Simulation summary

crystal & space group & case & method & remark & computed photodiode band gap [eV] \\
\hline
PbSn3O8 & P2 & wavelength: 355, thickness: 2000, diameter: 50, bias: 3, gap: HSE06, bands: semilocal, hole mobility: 12.7 & HSE06, with r²SCAN's spin-orbit correction & with an input set by hand & 2.27 \\
tetragonal BiZn2BF4 & I-4 & wavelength: 580, thickness: 600, diameter: 10, bias: 0.5, gap: HSE06, bands: semilocal & HSE06, with r²SCAN's spin-orbit correction & - & 1.76 \\
MgAl6O10 & Cm & - & HSE06, without spin-orbit coupling & - & 5.53 \\
orthorhombic AlHCl2 & Immm & wavelength: 193, thickness: 2000, diameter: 80, bias: 5, gap: HSE06, bands: semilocal & HSE06, without spin-orbit coupling & - & 5.47 \\
cubic IrPSe & P213 & wavelength: 430, thickness: 400, diameter: 20, bias: 0.8, gap: HSE06, bands: semilocal & HSE06, with r²SCAN's spin-orbit correction & - & 2.19 \\